r2SCAN meta-GGA gives alpha-Al2Ca3N4 a unit cell volume (36 atoms) of 488.2 Å³. r2SCAN meta-GGA gives Sc6C2NS2 (space group C2/m) a volume of the conventional unit cell of 345.8 Å³ and a number of atoms in the cell of 22. rev-vdW-DF2 gives SeSnTe3V (space group P3m1) a volume of the conventional unit cell of 163.3 Å³ and a number of formula units Z of 1. PET-OMat-S (machine-learned potential) gives AgGaTe3Zn (space group P1) a unit-cell volume (6 atoms) of 186.5 Å³.